Simulation summary

Nb4InC2O (space group P-6m2, No. 187)
functional: r2SCAN
unit cell volume (Z = 1): 109.8 Å³